α-MnMoO4 by BLYP (remark: in its own antiferromagnetic order) → net moment 0.00 μB per formula unit